Calculated properties

r2SCAN predicts that Y4MnOSe6 in P63mc (at 300 K) has an a-axis phonon thermal conductivity κph of 0.53 W/m·K, a b-direction phonon thermal conductivity kph of 0.53 W/m·K and a lattice thermal conductivity along the c axis of 0.93 W/m·K. r2SCAN predicts that SrRh2(SeO3)4 in P2/m (at 300 K) has a phonon thermal conductivity (κph) of 4.9 W/m·K, an isotopically pure lattice thermal conductivity of 4.9 W/m·K, a lattice thermal conductivity κL for 100 nm grains of 3.6 W/m·K, a lattice thermal diffusivity of 2.2 mm²/s, a heat capacity at constant volume (Cv) of 2.23 MJ/(m³ K) and a heat-capacity-weighted anharmonic linewidth (% of frequency) of 1.9. r2SCAN gives double perovskite Ba2CaIrO6 (at 300 K) a phonon thermal conductivity (κph) of 3.0 W/m·K, an isotopically pure lattice thermal conductivity of 3.0 W/m·K, a lattice thermal conductivity κL for 100 nm grains of 2.6 W/m·K, a lattice thermal diffusivity of 1.3 mm²/s, a heat capacity at constant volume (Cv) of 2.31 MJ/(m³ K) and a heat-capacity-weighted anharmonic linewidth (% of frequency) of 2.7. r2SCAN predicts that FeTh2Se5 in C2/c (at 600 K) has an a-axis phonon thermal conductivity κph of 0.74 W/m·K, a b-direction phonon thermal conductivity kph of 0.62 W/m·K and a lattice thermal conductivity along the c axis of 0.85 W/m·K. r2SCAN+U predicts that MgFeInO4 in Imma (at 300 K) has an a-axis phonon thermal conductivity κph of 19 W/m·K, a b-direction phonon thermal conductivity kph of 21 W/m·K and a lattice thermal conductivity along the c axis of 19 W/m·K. r2SCAN gives cubic perovskite strontium metasilicate (at 600 K) a phonon thermal conductivity (κph) of 8.2 W/m·K, an isotopically pure lattice thermal conductivity of 8.2 W/m·K, a lattice thermal conductivity κL for 100 nm grains of 6.6 W/m·K, a lattice thermal diffusivity of 2.1 mm²/s, a heat capacity at constant volume (Cv) of 3.87 MJ/(m³ K) and a heat-capacity-weighted anharmonic linewidth (% of frequency) of 5.0. r2SCAN+U gives MgFeIrO6 in P-31c (at 600 K) (remark: metallic, and in good metals electrons carry most of the heat; the lattice part leaves out scattering by electrons, so may be too high) a phonon thermal conductivity (κph) of 2.8 W/m·K, an isotopically pure lattice thermal conductivity of 2.8 W/m·K, a lattice thermal conductivity κL for 100 nm grains of 2.3 W/m·K, a lattice thermal diffusivity of 0.76 mm²/s, a heat capacity at constant volume (Cv) of 3.70 MJ/(m³ K) and a heat-capacity-weighted anharmonic linewidth (% of frequency) of 4.0. r2SCAN+U predicts that langasite-type Sr3Fe3TaSi2O14 (at 300 K) has an a-axis phonon thermal conductivity κph of 1.1 W/m·K, a b-direction phonon thermal conductivity kph of 1.1 W/m·K and a lattice thermal conductivity along the c axis of 1.7 W/m·K.